At the r²SCAN level, L21 Rh2MnSn shows a unit cell volume (16 atoms) of 244.5 Å³ and a volume per atom of 15.28 Å³. At the GGA-PBEsol level, NaLiO2 [Cm, No. 8] shows a unit cell volume of 82.37 Å³ and a number of formula units Z of 2. At the GGA-PBE level, MgZn2O3 [Cm, No. 8] shows a unit cell volume of 295.7 Å³ and a number of formula units Z of 4. According to GGA-PBEsol, HfPtGe [Pnma, No. 62] has a unit cell volume (Z = 4) of 198.2 Å³. According to MS1, Ba2SeS2 [Cmc21, No. 36] has a cell volume V (20 atoms) of 621.6 Å³. According to GGA-PBE, CsS2O6 [R-3m, No. 166] has a volume of the conventional unit cell (hexagonal axes) of 622.6 Å³ and a number of formula units Z of 6. According to r²SCAN, V2Si2O7 [Fd-3m, No. 227] has a cell volume V (88 atoms) of 757.7 Å³. According to PET-OMat-S (machine-learned potential), Mo3N2 [R3m, No. 160] has a conventional cell volume (hexagonal axes, Z = 3) of 169.4 Å³. According to optB86b-vdW, BiMg2GaTe2 [P63/mmc] has a unit cell volume (12 atoms) of 388.9 Å³ and a volume per atom of 32.41 Å³. According to r²SCAN+rVV10, CaV2O6 (calcium metavanadate) [Pbcn, No. 60] has a unit cell volume of 399.6 Å³ and a number of formula units Z of 4. At the optB86b-vdW level, TlLuF6 [Amm2, No. 38] shows a volume of the conventional unit cell of 189.4 Å³ and a number of formula units Z of 2. At the LDA level, BiAlSe3 [R3m, No. 160] shows a cell volume V (hexagonal axes, Z = 3) of 355.2 Å³. At the GGA-PBEsol level, PtCu2Al3 [Fmm2, No. 42] shows a unit-cell volume of 335.9 Å³ and a number of formula units Z of 4. According to GGA-PBE, Li3YBi2 [P-3m1, No. 164] has a conventional cell volume (Z = 1) of 136.9 Å³. At the r²SCAN+rVV10 level, La3SbSe3 [C2, No. 5] shows a conventional cell volume (28 atoms) of 784.8 Å³. At the GGA-PBEsol level, Ti3VCo4 [P4/mmm, No. 123] shows a volume of the unit cell (8 atoms) of 100.0 Å³.